compound & symmetry & system & theory & remark & result \\
\hline
LaNi2GaGe & P4/nmm & - & r2SCAN & - & absorptive part of the interband relative permittivity at 0.5 eV 80; absorptive part of the interband relative permittivity at 0.75 eV 33; absorptive part of the interband relative permittivity at 1 eV 20; absorptive part of the interband relative permittivity at 1.25 eV 16; absorptive part of the interband relative permittivity at 1.5 eV 16; absorptive part of the interband relative permittivity at 2 eV 14 \\
Ag$_{2}$CaS$_{4}$Sn & I$\bar{4}$2m, No. 121 & - & r2SCAN & - & theoretical E$_{g}$ 1.43 eV \\
Zr6P2S & C2/m & - & r2SCAN & - & compression modulus 131 GPa \\
Al$_{12}$Pt$_{7}$Sr$_{2}$ & P$\bar{6}$, No. 174 & - & r2SCAN & - & Fermi-level density of states 0.34 per eV per atom \\
AgSiP & R3m & - & PET-OMat-S+D3(BJ) (machine-learned potential) & - & atomic volume 20.0 Å3/atom \\
Fe$_{2}$Ni$_{3}$Pt$_{2}$ & C2/m, No. 12 & - & r2SCAN & - & plasma frequency ω$_{p}$ 5.06 eV; RMS Fermi velocity 3.70 ×10⁵ m/s; resistivity–mean free path product (ρλ) 10.1 ×10⁻¹⁶ Ω m²; minimum plasma energy ħω_p 4.60 eV; largest principal value of ω$_{p}$ 5.56 eV; figure of merit ρλ along the optimal transport axis 8.26 ×10⁻¹⁶ Ω m² \\
Ba$_{5}$GaO$_{11}$Ru$_{2}$ & Pnma, No. 62 & - & r2SCAN & - & convex hull distance ΔE$_{hull}$ 0.0 meV per atom; cohesive energy 5.36 eV per atom; D$_{calc}$ 6.13 g/cc \\
zinc-blende GeSi & F$\bar{4}$3m, No. 216 & C on the Si site next to a missing Si atom, ordered alloy structure & r2SCAN & C_Si–v_Si(0) can rearrange into a lower defect; C_Si–v_Si can rearrange into a lower defect; C_Si(0) can rearrange into a lower defect & binding energy for (C$_{Si}$-v$_{Si}$)$^{×}$ from C$_{Si}^{×}$ + v$_{Si}^{×}$ (> 0 is attractive) 0.11 eV \\